Formula & Symmetry & System & Functional & Remark & Result \\
\hline
Na2Mn2(C2O4)(SO3)2·2H2O & C2/c & - & r²SCAN + SOC & - & magneto-crystalline anisotropy energy density K$_{MCA}$ 0.028 MJ/m³; E$_{MCA}$ 0.024 meV per magnetic atom \\
InAl$_2$As$_3$ & Cc, no. 9 & point defect Si$_{Al}$, at (0.0, 0.42, 1) on Wyckoff site 4a, growth optimized to form this defect & r²SCAN+rVV10 with HSE06 band edges & further charges may be stable & formation energy ΔE$_f$ with the Fermi level at the center of the bandgap 0.40 eV \\
Cs$_2$BiPaO$_6$ & Fm$\bar{3}$m, no. 225 & - & DFT-r2SCAN & - & closest Bi–O contact distance 2.17 Å; closest Pa–O contact distance 2.19 Å; closest Cs–O contact distance 3.08 Å \\
Sr$_3$TeO$_6$ & P$\bar{1}$, no. 2 & - & DFT-r2SCAN & - & occupation n_5s per Te atom 0.7; mean energy of the filled tellurium 5s states measured from the valence band edge -8.51 eV; occupation n_5p per Te atom 1.2; mean energy of the filled tellurium 5p states measured from the valence band edge -4.61 eV; occupation n_2p per O atom 5.2; mean energy of the filled oxygen 2p states measured from the valence band edge -1.71 eV \\
RbAgOsBr$_6$ & C2, no. 5 & - & DFT-HSE06 & - & calculated bandgap 1.4 eV \\
ordered Mg$_{0.5}$Zn$_{0.5}$O & Pmc2$_1$, no. 26 & point defect Tm$_{Zn}$, at the allowed chemical potentials that minimize its formation energy & r²SCAN with HSE06 band edges & further charges may be stable & formation energy E$_f$ of the defect with charge +1 for a Fermi level at the top of the valence band -1.91 eV; formation energy E$_f$ of the defect with charge 0 for a Fermi level at the top of the valence band 1.86 eV \\
Pd3Pt2Sn2 & C2/m & - & DFT-r2SCAN & - & N_4d(E$_F$) of Pd in states/(eV·Pd atom) 0.28; N_5d(E$_F$) of Pt in states/(eV·Pt atom) 0.28; N_5s(E$_F$) of Sn in states/(eV·Sn atom) 0.084; N_5p(E$_F$) of Sn in states/(eV·Sn atom) 0.30 \\
fergusonite CeNbO$_4$ & - & (11$\bar{1}$) surface, top layer O, then Nb & r²SCAN+U & - & out-of-plane displacement of outer oxygen atoms (positive away from the slab centre) 0.55 Å \\
a-Ge$_2$Se$_3$ & - & - & r²SCAN+rVV10 & a learned potential made the glass & harmonic c$_V$ at 500 K 0.320 J g⁻¹ K⁻¹; harmonic c$_V$ at 600 K 0.322 J g⁻¹ K⁻¹ \\
Hg2SiGePAs3 & P1 & - & DFT-PBEsol & - & bulk elastic modulus 67 GPa \\
ordered In$_{0.25}$Al$_{0.75}$As & P$\bar{4}$3m, no. 215 & - & DFT-r2SCAN & - & static k value 11 \\
TaNi$_2$Te$_3$ & P2$_1$/m, no. 11 & - & r²SCAN+rVV10 & - & average Bader volume of Ni 12.9 Å³; average Bader volume of Ta 14.5 Å³; average Bader volume of Te 32.2 Å³ \\